First-principles data

K8Pb2O7(O2) (P1), (10-1) surface; r²SCAN; surface energy: 0.36 J/m²
4H-silicon carbide, -1.2% biaxial strain in the (0001) plane; PBEsol+D3(BJ); E(ε) − E(0): 6.369 meV/atom; mean in-plane stress σ_∥ (positive = tensile): -7.750 GPa
CaMgSbH (P4/nmm), on the lattice of CaMgBiH; r²SCAN; frequency of the lowest Γ-point optical mode (negative values denote imaginary frequencies): 71.47 cm⁻¹
Al2GeTe (I-42d), holes in the valence band; HSE06 + SOC; highest power factor normalised by the relaxation time at 300 K: 9.3 ×10¹⁰ W/(m K² s); highest power factor normalised by the relaxation time at 600 K: 32 ×10¹⁰ W/(m K² s); highest power factor normalised by the relaxation time at 900 K: 58 ×10¹⁰ W/(m K² s)